Within ensemble Monte Carlo (on r2SCAN's valleys corrected by HSE06, with an input set by hand), Al₂Mg₂Se₅ (#164) (bands: hse06, direction: fastest, kelvin: 300, field: 100, length: 50, height: 0.59) (remark: with an input chosen by hand) is found to have an average electron velocity over the first 50 nm at 100 kV/cm of 1.94 10⁷ cm/s and a Monte Carlo electron mobility along the field of 410 cm²/Vs.